First-principles data

Formula  Space group  Theory  Result
AgMg2GaTe4  I-42m  r2SCAN+rVV10  √⟨u²⟩ per Cartesian component for Ag at 298 K 0.174 angstrom; √⟨u²⟩ per Cartesian component for Mg at 298 K 0.142 angstrom; √⟨u²⟩ per Cartesian component for Ga at 298 K 0.124 angstrom; √⟨u²⟩ per Cartesian component for Te at 298 K 0.128 angstrom
Al₈BeMg₃O₁₆  P6₃mc  DFT (r2SCAN)  √⟨u²⟩ per Cartesian component for Mg at 298 K 0.063 angstrom; √⟨u²⟩ per Cartesian component for Be at 298 K 0.067 angstrom; √⟨u²⟩ per Cartesian component for Al at 298 K 0.056 angstrom; √⟨u²⟩ per Cartesian component for O at 298 K 0.061 angstrom
NaCl-type SeSr  -  r2SCAN+rVV10  √⟨u²⟩ per Cartesian component for Sr at 298 K 0.097 angstrom; √⟨u²⟩ per Cartesian component for Se at 298 K 0.096 angstrom
PdF5  C2/c  r2SCAN+rVV10  √⟨u²⟩ per Cartesian component for Pd at 298 K 0.104 angstrom; √⟨u²⟩ per Cartesian component for F at 298 K 0.139 angstrom
CoMg₆O₈  Fm-3m  r2SCAN+U  √⟨u²⟩ per Cartesian component for Mg at 298 K 0.065 angstrom; √⟨u²⟩ per Cartesian component for Co at 298 K 0.049 angstrom; √⟨u²⟩ per Cartesian component for O at 298 K 0.063 angstrom
B₂BaO₆Sn  R-3  DFT (r2SCAN)  √⟨u²⟩ per Cartesian component for Ba at 298 K 0.098 angstrom; √⟨u²⟩ per Cartesian component for Sn at 298 K 0.073 angstrom; √⟨u²⟩ per Cartesian component for B at 298 K 0.084 angstrom; √⟨u²⟩ per Cartesian component for O at 298 K 0.105 angstrom
BeGeNa₂O₄  P2₁/c  DFT (r2SCAN)  √⟨u²⟩ per Cartesian component for Na at 298 K 0.111 angstrom; √⟨u²⟩ per Cartesian component for Be at 298 K 0.079 angstrom; √⟨u²⟩ per Cartesian component for Ge at 298 K 0.067 angstrom; √⟨u²⟩ per Cartesian component for O at 298 K 0.088 angstrom
AlCaFO₄Sr₂  Fmmm  DFT (r2SCAN)  √⟨u²⟩ per Cartesian component for Sr at 298 K 0.080 angstrom; √⟨u²⟩ per Cartesian component for Ca at 298 K 0.080 angstrom; √⟨u²⟩ per Cartesian component for Al at 298 K 0.065 angstrom; √⟨u²⟩ per Cartesian component for O at 298 K 0.097 angstrom; √⟨u²⟩ per Cartesian component for F at 298 K 0.105 angstrom
Bi₂S₄Sr₃Te₂  R-3m  r2SCAN+rVV10  √⟨u²⟩ per Cartesian component for Sr at 298 K 0.094 angstrom; √⟨u²⟩ per Cartesian component for Bi at 298 K 0.119 angstrom; √⟨u²⟩ per Cartesian component for Te at 298 K 0.109 angstrom; √⟨u²⟩ per Cartesian component for S at 298 K 0.100 angstrom
LaFeSi2  Cmcm  DFT (r2SCAN)  √⟨u²⟩ per Cartesian component for La at 298 K 0.070 angstrom; √⟨u²⟩ per Cartesian component for Fe at 298 K 0.079 angstrom; √⟨u²⟩ per Cartesian component for Si at 298 K 0.080 angstrom
MnGa4O8  C2/m  r2SCAN+U  √⟨u²⟩ per Cartesian component for Mn at 298 K 0.056 angstrom; √⟨u²⟩ per Cartesian component for Ga at 298 K 0.062 angstrom; √⟨u²⟩ per Cartesian component for O at 298 K 0.074 angstrom
Bi₂O₃  P-42₁c  DFT (r2SCAN)  √⟨u²⟩ per Cartesian component for Bi at 298 K 0.095 angstrom; √⟨u²⟩ per Cartesian component for O at 298 K 0.123 angstrom
As₂MnSr₂  Ibam  r2SCAN+rVV10  √⟨u²⟩ per Cartesian component for Sr at 298 K 0.105 angstrom; √⟨u²⟩ per Cartesian component for Mn at 298 K 0.096 angstrom; √⟨u²⟩ per Cartesian component for As at 298 K 0.099 angstrom
BMg₃N₃  P4/mmm  DFT (r2SCAN)  √⟨u²⟩ per Cartesian component for Mg at 298 K 0.077 angstrom; √⟨u²⟩ per Cartesian component for B at 298 K 0.080 angstrom; √⟨u²⟩ per Cartesian component for N at 298 K 0.081 angstrom
dolomite CaMg(CO3)2  R-3  DFT (r2SCAN)  √⟨u²⟩ per Cartesian component for Ca at 298 K 0.089 angstrom; √⟨u²⟩ per Cartesian component for Mg at 298 K 0.081 angstrom; √⟨u²⟩ per Cartesian component for C at 298 K 0.079 angstrom; √⟨u²⟩ per Cartesian component for O at 298 K 0.097 angstrom
EuSbO4  P21/c  DFT (r2SCAN)  √⟨u²⟩ per Cartesian component for Eu at 298 K 0.067 angstrom; √⟨u²⟩ per Cartesian component for Sb at 298 K 0.054 angstrom; √⟨u²⟩ per Cartesian component for O at 298 K 0.080 angstrom
B₂CaO₆Zr  R-3  DFT (r2SCAN)  √⟨u²⟩ per Cartesian component for Ca at 298 K 0.085 angstrom; √⟨u²⟩ per Cartesian component for Zr at 298 K 0.068 angstrom; √⟨u²⟩ per Cartesian component for B at 298 K 0.076 angstrom; √⟨u²⟩ per Cartesian component for O at 298 K 0.088 angstrom
Ca₂CoF₆  P2₁/c  r2SCAN+U  √⟨u²⟩ per Cartesian component for Ca at 298 K 0.099 angstrom; √⟨u²⟩ per Cartesian component for Co at 298 K 0.096 angstrom; √⟨u²⟩ per Cartesian component for F at 298 K 0.115 angstrom
hR24-B₃W  -  DFT (r2SCAN)  √⟨u²⟩ per Cartesian component for W at 298 K 0.040 angstrom; √⟨u²⟩ per Cartesian component for B at 298 K 0.057 angstrom
stannite-type Cu₂SiTe₄Zn  -  r2SCAN+rVV10  √⟨u²⟩ per Cartesian component for Cu at 298 K 0.124 angstrom; √⟨u²⟩ per Cartesian component for Zn at 298 K 0.120 angstrom; √⟨u²⟩ per Cartesian component for Si at 298 K 0.097 angstrom; √⟨u²⟩ per Cartesian component for Te at 298 K 0.100 angstrom
Ba₂FO₃Rh  P4/nmm  DFT (r2SCAN)  √⟨u²⟩ per Cartesian component for Ba at 298 K 0.084 angstrom; √⟨u²⟩ per Cartesian component for Rh at 298 K 0.067 angstrom; √⟨u²⟩ per Cartesian component for O at 298 K 0.096 angstrom; √⟨u²⟩ per Cartesian component for F at 298 K 0.131 angstrom
As₂CaFeO₁₀Zn  P-1  r2SCAN+U  √⟨u²⟩ per Cartesian component for Ca at 298 K 0.122 angstrom; √⟨u²⟩ per Cartesian component for Zn at 298 K 0.098 angstrom; √⟨u²⟩ per Cartesian component for Fe at 298 K 0.083 angstrom; √⟨u²⟩ per Cartesian component for As at 298 K 0.076 angstrom; √⟨u²⟩ per Cartesian component for O at 298 K 0.099 angstrom
B₆O₁₈Sr₇Zr  R-3  DFT (r2SCAN)  √⟨u²⟩ per Cartesian component for Sr at 298 K 0.096 angstrom; √⟨u²⟩ per Cartesian component for Zr at 298 K 0.070 angstrom; √⟨u²⟩ per Cartesian component for B at 298 K 0.086 angstrom; √⟨u²⟩ per Cartesian component for O at 298 K 0.109 angstrom
Al₂CTa₃  P4₁32  DFT (r2SCAN)  √⟨u²⟩ per Cartesian component for Ta at 298 K 0.052 angstrom; √⟨u²⟩ per Cartesian component for Al at 298 K 0.066 angstrom; √⟨u²⟩ per Cartesian component for C at 298 K 0.062 angstrom
MnP-type PRu  -  DFT (r2SCAN)  √⟨u²⟩ per Cartesian component for Ru at 298 K 0.077 angstrom; √⟨u²⟩ per Cartesian component for P at 298 K 0.067 angstrom
Cr₃FeO₈Zn₂  R-3m  r2SCAN+U  √⟨u²⟩ per Cartesian component for Zn at 298 K 0.071 angstrom; √⟨u²⟩ per Cartesian component for Fe at 298 K 0.065 angstrom; √⟨u²⟩ per Cartesian component for Cr at 298 K 0.057 angstrom; √⟨u²⟩ per Cartesian component for O at 298 K 0.067 angstrom
Ba₂HfMnO₆  Fm-3m  r2SCAN+U  √⟨u²⟩ per Cartesian component for Ba at 298 K 0.067 angstrom; √⟨u²⟩ per Cartesian component for Mn at 298 K 0.050 angstrom; √⟨u²⟩ per Cartesian component for Hf at 298 K 0.052 angstrom; √⟨u²⟩ per Cartesian component for O at 298 K 0.073 angstrom
1T-HfSe₂  -  r2SCAN+rVV10  √⟨u²⟩ per Cartesian component for Hf at 298 K 0.096 angstrom; √⟨u²⟩ per Cartesian component for Se at 298 K 0.091 angstrom
MnPt₅  Cmmm  DFT (r2SCAN)  √⟨u²⟩ per Cartesian component for Mn at 298 K 0.072 angstrom; √⟨u²⟩ per Cartesian component for Pt at 298 K 0.065 angstrom
AgCl₂Cs  P4/nmm  r2SCAN+rVV10  √⟨u²⟩ per Cartesian component for Cs at 298 K 0.182 angstrom; √⟨u²⟩ per Cartesian component for Ag at 298 K 0.192 angstrom; √⟨u²⟩ per Cartesian component for Cl at 298 K 0.198 angstrom
Br₆CeLi₂  P-31m  r2SCAN+rVV10  √⟨u²⟩ per Cartesian component for Li at 298 K 0.202 angstrom; √⟨u²⟩ per Cartesian component for Ce at 298 K 0.133 angstrom; √⟨u²⟩ per Cartesian component for Br at 298 K 0.155 angstrom
Ge₂N₂O  Cmc2₁  DFT (r2SCAN)  √⟨u²⟩ per Cartesian component for Ge at 298 K 0.063 angstrom; √⟨u²⟩ per Cartesian component for O at 298 K 0.096 angstrom; √⟨u²⟩ per Cartesian component for N at 298 K 0.078 angstrom